Task: estimate the r2SCAN+rVV10 result for Ba2BiSe4 (Pbam).
Answer: CIELAB lightness L* 54, a* value 0.00, yellowness (b*) -12 and metric chroma C*_ab 12

Task: estimate the PET-OMat-S (machine-learned potential) result for Se substituting for As (site 3 of 6) in GaAl3B2As6 (P3m1) (1 in 24).
Answer: substitution energy -0.25 eV

Task: estimate the r²SCAN result for Rb3BAs2 (C2/c) (at 1.5 GPa).
Answer: lowest q = 0 optical phonon frequency ν_opt (minus sign if imaginary) 47.12 cm-1

Q: What does r²SCAN give for CuAu2Zn6 (C2/m)?
A: The ε_2^inter(3 eV) is 8.7 and the ε_2^inter(5 eV) is 3.9.

Q: What does r2SCAN with HSE06 band edges give for a Sn dopant on a Bi site (Sn_{Bi}) in Bi2SiO5 (bismuth metasilicate) (Cmc2_1) (remark: further charges may be stable)?
A: The zero-phonon transition energy for hole capture by the q = -1 defect is 2.21 eV, the relaxation energy for hole capture in charge state -1 is 1.16 eV, the average phonon energy for hole capture in charge state -1 is 46 meV, the lower bound on the Huang–Rhys factor S for hole capture in charge state -1 is 25.2, the classical barrier ΔE_b for non-radiative hole capture in the -1 charge state is 0.24 eV and the emission maximum assuming radiative hole capture by a center of charge -1 is 1.05 eV.

Q: What does r²SCAN give for ZrPt2 (I4/mmm)?
A: The product of resistivity and electron mean free path along the least favourable axis is 16.2 ×10⁻¹⁶ Ω m².

Task: estimate the r²SCAN result for NbRuAu (Cmcm).
Answer: V_zz at the Nb nucleus 4.19 ×10²¹ V/m², asymmetry parameter of the electric field gradient at Nb 0.05, absolute value of eQV_zz/h at the niobium nucleus 32.4 MHz, highest pure quadrupole resonance frequency of niobium 5.40 MHz, V_zz at the Ru nucleus 4.62 ×10²¹ V/m² and asymmetry parameter of the electric field gradient at Ru 0.55

Task: estimate the HSE06 with spin-orbit coupling result for Hg3P8 (P-3m1).
Answer: calculated energy gap 1.33 eV